We ran r2SCAN on 2H-silicon carbide (space group P6₃mc, hexagonal) and found that its crystal density is 3.22 g/cc, its ΔE vs. competing phases is -295 meV/atom and its E_coh per atom is 6.44 eV per atom. Experimentally, SiC (P63mc) has a density of 3.2 g/cm³ (2H wurtzite, single crystal, X-ray density, X-ray diffraction). Experimentally, SiC (phase not stated) has a cohesive energy of 1183 kJ/mol.